Pt<sub>3</sub>Sn<sub>4</sub> (space group R-3m) was studied in PBEsol + spin-orbit coupling, where its critical temperature T<sub>c</sub> (Coulomb pseudopotential μ* = 0.10) equals 0.78 K and its critical temperature T<sub>c</sub> (Coulomb pseudopotential μ* = 0.16) equals 0.20 K.
GaAl<sub>2</sub>C (space group P6<sub>3</sub>/mmc) was studied in DFT-r2SCAN, where its critical temperature T<sub>c</sub> (Coulomb pseudopotential μ* = 0.10) equals 3.3 K and its critical temperature T<sub>c</sub> (Coulomb pseudopotential μ* = 0.16) equals 1.6 K.
Within DFT-PBEsol, Ti5P3 (space group Pnma) is found to have a critical temperature T<sub>c</sub> (Coulomb pseudopotential μ* = 0.10) of 4.1 K and a critical temperature T<sub>c</sub> (Coulomb pseudopotential μ* = 0.16) of 1.6 K.
Y<sub>2</sub>RuIrIn (space group Imm2) was studied in PBEsol + spin-orbit coupling, where its critical temperature T<sub>c</sub> (Coulomb pseudopotential μ* = 0.10) equals 0.98 K and its critical temperature T<sub>c</sub> (Coulomb pseudopotential μ* = 0.16) equals 0.20 K.
NiGaSn (space group F-43m) was studied in DFT-r2SCAN, where its critical temperature T<sub>c</sub> (Coulomb pseudopotential μ* = 0.10) equals 0.24 K and its critical temperature T<sub>c</sub> (Coulomb pseudopotential μ* = 0.16) equals 0.00 K.
TiNb<sub>5</sub>Ir<sub>2</sub> (space group P-4m2) was studied in PBEsol + spin-orbit coupling, where its critical temperature T<sub>c</sub> (Coulomb pseudopotential μ* = 0.10) equals 0.34 K and its critical temperature T<sub>c</sub> (Coulomb pseudopotential μ* = 0.16) equals 0.00 K.
ZrTiAs (space group I4/mmm) was studied in DFT-r2SCAN, where its critical temperature T<sub>c</sub> (Coulomb pseudopotential μ* = 0.10) equals 0.00 K and its critical temperature T<sub>c</sub> (Coulomb pseudopotential μ* = 0.16) equals 0.00 K.
ordered Hf<sub>0.5</sub>Ti<sub>0.5</sub>N (space group P4/mmm) was studied in DFT-r2SCAN, where its critical temperature T<sub>c</sub> (Coulomb pseudopotential μ* = 0.10) equals 19 K and its critical temperature T<sub>c</sub> (Coulomb pseudopotential μ* = 0.16) equals 13 K.
Within DFT-r2SCAN, ZnAl (space group R-3m) is found to have a critical temperature T<sub>c</sub> (Coulomb pseudopotential μ* = 0.10) of 1.0 K and a critical temperature T<sub>c</sub> (Coulomb pseudopotential μ* = 0.16) of 0.19 K.
Within PBEsol + spin-orbit coupling, HfZr2B6 (space group P6/mmm) is found to have a critical temperature T<sub>c</sub> (Coulomb pseudopotential μ* = 0.10) of 0.00 K and a critical temperature T<sub>c</sub> (Coulomb pseudopotential μ* = 0.16) of 0.00 K.
hafnium tin carbide MAX phase (space group P6<sub>3</sub>/mmc) was studied in DFT-r2SCAN, where its critical temperature T<sub>c</sub> (Coulomb pseudopotential μ* = 0.10) equals 0.90 K and its critical temperature T<sub>c</sub> (Coulomb pseudopotential μ* = 0.16) equals 0.16 K.
Ag<sub>3</sub>BiSe<sub>4</sub> (space group I-42m) was studied in DFT-r2SCAN, where its critical temperature T<sub>c</sub> (Coulomb pseudopotential μ* = 0.10) equals 0.94 K and its critical temperature T<sub>c</sub> (Coulomb pseudopotential μ* = 0.16) equals 0.34 K.
Pt2Mo-type VNi<sub>2</sub> (space group Immm) was studied in DFT-r2SCAN, where its critical temperature T<sub>c</sub> (Coulomb pseudopotential μ* = 0.10) equals 0.72 K and its critical temperature T<sub>c</sub> (Coulomb pseudopotential μ* = 0.16) equals 0.00 K.
Sc<sub>4</sub>C<sub>2</sub>SbSe (space group P-6m2) was studied in PBEsol + spin-orbit coupling, where its critical temperature T<sub>c</sub> (Coulomb pseudopotential μ* = 0.10) equals 0.17 K and its critical temperature T<sub>c</sub> (Coulomb pseudopotential μ* = 0.16) equals 0.00 K.
Within PBEsol + spin-orbit coupling, NaAu<sub>2</sub> (space group Fd-3m) is found to have a critical temperature T<sub>c</sub> (Coulomb pseudopotential μ* = 0.10) of 0.00 K and a critical temperature T<sub>c</sub> (Coulomb pseudopotential μ* = 0.16) of 0.00 K.
Within PBEsol + spin-orbit coupling, L12-ordered CuAu<sub>3</sub> is found to have a critical temperature T<sub>c</sub> (Coulomb pseudopotential μ* = 0.10) of 0.00 K and a critical temperature T<sub>c</sub> (Coulomb pseudopotential μ* = 0.16) of 0.00 K.